Q: What does PET-OMAD-S (machine-learned potential) give for CdPbSe2 in P-4m2?
A: The lowest zone-center optical phonon frequency (negative if imaginary) is 33.59 1/cm.

Task: estimate the Boltzmann equation in r²SCAN+rVV10 result for ZrNI in P21/c (temperature: 300).
Answer: average lattice thermal conductivity at 300 K from the Boltzmann transport equation with r2SCAN 5.83 W/(m·K)